Computed values

| Formula | Symmetry | Method | Result |
|---|---|---|---|
| Ag4Au3Ga | Immm | r2SCAN meta-GGA | conventional cell volume (Z = 2) 276.8 Å³ |
| Ni3NaO6 | Cm, monoclinic | r²SCAN+rVV10 | volume of the unit cell 225.4 Å³; number of atoms in the cell 20 |